First-principles data

## monoclinic ordered PdGe₀.₂₅Si₀.₇₅ (Pm)
PET-OMat-S (machine-learned potential) results
unit cell volume (8 atoms): 123.7 Å³

## rhombohedral LiS₂Sc (R3̄m)
PET-OMat-S (machine-learned potential) results
unit-cell volume (hexagonal axes, 12 atoms): 216.0 Å³

## tetragonal AgIn₃La (I4mm)
vdW-DF3-opt1 results
unit cell volume (Z = 2): 250.3 Å³

## MgFeNi6H2 (Fm-3m)
r2SCAN results
conventional cell volume: 375.6 Å³
number of formula units Z: 4